Computed values

Compound & Space group & Theory & Result \\
\hline
Y₈PSe₄S₃ & R3̄m & DFT-r2SCAN & ρ × λ (worst axis) 32.7 ×10⁻¹⁶ Ω m² \\
Cu₃Pd₄La₂ & Cmce & DFT-r2SCAN & ρ × λ (worst axis) 24.7 ×10⁻¹⁶ Ω m² \\
In₇Pt₂Pu & I4/mmm & DFT-r2SCAN & ρ × λ (worst axis) 29.1 ×10⁻¹⁶ Ω m² \\
V2Pd8Ag & C2/m & DFT-r2SCAN & ρ × λ (worst axis) 17.4 ×10⁻¹⁶ Ω m²; spin polarisation of the current -31 % \\
Rh₂Ni₃Y & Cmmm & DFT-r2SCAN & ρ × λ (worst axis) 11.4 ×10⁻¹⁶ Ω m² \\
SnCoMn & Pmmn & DFT-r2SCAN & ρ × λ (worst axis) 88.7 ×10⁻¹⁶ Ω m² \\
Ga₃Cu₄MgLa₂ & P4̄m2 & DFT-r2SCAN & ρ × λ (worst axis) 23.2 ×10⁻¹⁶ Ω m² \\
Co₃Zr₄Ge & Pm & DFT-r2SCAN & ρ × λ (worst axis) 32.4 ×10⁻¹⁶ Ω m²; spin polarisation of the current 6 % \\
Y2AgIn2 & Amm2 & DFT-r2SCAN & ρ × λ (worst axis) 18.4 ×10⁻¹⁶ Ω m² \\
La6Mg2FeCo & R3m & DFT-r2SCAN & ρ × λ (worst axis) 18.6 ×10⁻¹⁶ Ω m² \\
AuRhNiHf & Pmmm & DFT-r2SCAN & ρ × λ (worst axis) 52.5 ×10⁻¹⁶ Ω m² \\
GaPt₄Rh₇ & P1̄ & DFT-r2SCAN & ρ × λ (worst axis) 10.0 ×10⁻¹⁶ Ω m² \\
Sn₂Pd₁₃ & P1̄ & DFT-r2SCAN & ρ × λ (worst axis) 15.8 ×10⁻¹⁶ Ω m² \\
Zn₃AuCa₂ & Fmmm & DFT-r2SCAN & ρ × λ (worst axis) 15.6 ×10⁻¹⁶ Ω m² \\
Pd₂Sr₈N & C2/m & r2SCAN+rVV10 & ρ × λ (worst axis) 49.7 ×10⁻¹⁶ Ω m²; spin polarisation of the current -23 % \\
Au₂Fe & C2/m & DFT-r2SCAN & ρ × λ (worst axis) 23.5 ×10⁻¹⁶ Ω m² \\
Y₆CSe₂S₃ & C2/m & DFT-r2SCAN & ρ × λ (worst axis) 68.1 ×10⁻¹⁶ Ω m² \\
Sn₄RuLi & I4/mcm & DFT-r2SCAN & ρ × λ (worst axis) 29.3 ×10⁻¹⁶ Ω m² \\
Sc3AgAu & Cmcm & DFT-r2SCAN & ρ × λ (worst axis) 53.6 ×10⁻¹⁶ Ω m² \\
V4WMn3 & P4/mmm & DFT-r2SCAN & ρ × λ (worst axis) 263 ×10⁻¹⁶ Ω m² \\
Ga₂Zr₂Y & P4/mbm & DFT-r2SCAN & ρ × λ (worst axis) 21.6 ×10⁻¹⁶ Ω m²; spin polarisation of the current 43 % \\
Ti4Fe5Al & P4/mmm & DFT-r2SCAN & ρ × λ (worst axis) 50.4 ×10⁻¹⁶ Ω m² \\
Al₁₁Zr₄Si & Pmmm & DFT-r2SCAN & ρ × λ (worst axis) 33.2 ×10⁻¹⁶ Ω m² \\
RhCa₃Sr & Pm & DFT-r2SCAN & ρ × λ (worst axis) 46.4 ×10⁻¹⁶ Ω m²; spin polarisation of the current -16 % \\
SnIn₁₂Mg₃ & P4/mmm & DFT-r2SCAN & ρ × λ (worst axis) 13.7 ×10⁻¹⁶ Ω m² \\
Cu₂NiTa & Pmmn & DFT-r2SCAN & ρ × λ (worst axis) 28.5 ×10⁻¹⁶ Ω m² \\
MnNbB₂ & Pnma & DFT-r2SCAN & ρ × λ (worst axis) 32.5 ×10⁻¹⁶ Ω m² \\
Mn₄VTa₃ & P4/mmm & DFT-r2SCAN & ρ × λ (worst axis) 31.7 ×10⁻¹⁶ Ω m²; spin polarisation of the current 2 % \\
Mn2Pt9Al & P4/mmm & DFT-r2SCAN & ρ × λ (worst axis) 11.4 ×10⁻¹⁶ Ω m²; spin polarisation of the current 11 % \\
Bi₂PdSr & Cmcm & r2SCAN+rVV10 & ρ × λ (worst axis) 52.6 ×10⁻¹⁶ Ω m² \\
IrHf₆Sb₂ & P6̄2m & DFT-r2SCAN & ρ × λ (worst axis) 59.1 ×10⁻¹⁶ Ω m² \\
La3Cu2In4 & C2/m & DFT-r2SCAN & ρ × λ (worst axis) 37.4 ×10⁻¹⁶ Ω m²; spin polarisation of the current 21 % \\